Calculated properties

r²SCAN predicts that TiPd4Cu [C2/m] has a stiffness coefficient c11 of 223 GPa, a stiffness coefficient c12 of 175 GPa, a stiffness coefficient c13 of 118 GPa, a stiffness coefficient c22 of 222 GPa, a stiffness coefficient c23 of 159 GPa and a stiffness coefficient c33 of 271 GPa.
r²SCAN predicts that ScIr₂Si₂ [P4/nmm, no. 129] has a stiffness coefficient c11 of 273 GPa, a stiffness coefficient c12 of 161 GPa, a stiffness coefficient c13 of 166 GPa, a stiffness coefficient c33 of 292 GPa, a stiffness coefficient c44 of 48.7 GPa and a stiffness coefficient c66 of 76.7 GPa.
r²SCAN gives Ti₂NbC₂ [C2/c, no. 15] a stiffness coefficient c11 of 412 GPa, a stiffness coefficient c12 of 92.8 GPa, a stiffness coefficient c13 of 130 GPa, a stiffness coefficient c22 of 331 GPa, a stiffness coefficient c23 of 89.6 GPa and a stiffness coefficient c33 of 397 GPa.
r²SCAN predicts that Y₃IrPtAgIn₃ [P6̄, no. 174] has a stiffness coefficient c11 of 154 GPa, a stiffness coefficient c12 of 68.4 GPa, a stiffness coefficient c13 of 83.9 GPa, a stiffness coefficient c33 of 118 GPa and a stiffness coefficient c44 of 55.7 GPa.
r²SCAN gives niobium nitride (NbN) [I4₁md, no. 109] a stiffness coefficient c11 of 727 GPa, a stiffness coefficient c12 of 152 GPa, a stiffness coefficient c13 of 147 GPa, a stiffness coefficient c33 of 646 GPa, a stiffness coefficient c44 of 221 GPa and a stiffness coefficient c66 of 238 GPa.
r²SCAN predicts that SrRhSn3 [I4mm] has a stiffness coefficient c11 of 107 GPa, a stiffness coefficient c12 of 43.2 GPa, a stiffness coefficient c13 of 56.4 GPa, a stiffness coefficient c33 of 110 GPa, a stiffness coefficient c44 of 21.9 GPa and a stiffness coefficient c66 of 28.3 GPa.
r²SCAN predicts that Sc5TaC4 [C2/m] has a stiffness coefficient c44 of 80.9 GPa, a stiffness coefficient c55 of 94.7 GPa, a stiffness coefficient c66 of 108 GPa, a stiffness coefficient c15 of -8.0 GPa, a stiffness coefficient c25 of -4.7 GPa and a stiffness coefficient c35 of 0.8 GPa.
r²SCAN predicts that ordered LaSn₀.₅Ge₀.₅ [P2₁/m, no. 11] has a stiffness coefficient c11 of 123 GPa, a stiffness coefficient c12 of 25.1 GPa, a stiffness coefficient c13 of 38.9 GPa, a stiffness coefficient c22 of 109 GPa, a stiffness coefficient c23 of 49.8 GPa and a stiffness coefficient c33 of 111 GPa.
r²SCAN predicts that Zr₆AlN [R3̄, no. 148] has a stiffness coefficient c15 of -16.8 GPa.
r²SCAN gives CaSn(PO4)2 [C2/m] a stiffness coefficient c11 of 121 GPa, a stiffness coefficient c12 of 52.3 GPa, a stiffness coefficient c13 of 32.2 GPa, a stiffness coefficient c22 of 242 GPa, a stiffness coefficient c23 of 64.8 GPa and a stiffness coefficient c33 of 127 GPa.
r²SCAN gives GeIrSe [P21/c] a stiffness coefficient c11 of 249 GPa, a stiffness coefficient c12 of 77.6 GPa, a stiffness coefficient c13 of 81.9 GPa, a stiffness coefficient c22 of 321 GPa, a stiffness coefficient c23 of 80.4 GPa and a stiffness coefficient c33 of 266 GPa.
r²SCAN gives TiNb₃Sn₂B₂ [P3m1, no. 156] a stiffness coefficient c11 of 242 GPa, a stiffness coefficient c12 of 96.0 GPa, a stiffness coefficient c13 of 106 GPa, a stiffness coefficient c33 of 267 GPa, a stiffness coefficient c44 of 114 GPa and a stiffness coefficient c14 of 2.8 GPa.